Simulation summary

| compound | space group | theory | volume [Å³ per atom] |
|---|---|---|---|
| ScZrNi2 | Fm-3m | DFT-PBEsol | 15.6 |